According to optB86b-vdW+U+SOC, La6FeBi2 in P-62m has a net magnetic moment of 0.45 μB per formula unit.
At the HSE06 level, Lu2AlCr6N9 in R-3 shows a net magnetic moment of 0.00 μB/formula unit.